Computed values

Formula	Space group	Functional	Al–Si nearest-neighbor distance [angstrom]	First-neighbor distance r(Al–Al) [angstrom]	Sc–Si nearest-neighbor distance [angstrom]	Sc–Al nearest-neighbor distance [angstrom]
Sc4Al3Si	Pmm2	r2SCAN	2.51	2.57	2.84	2.88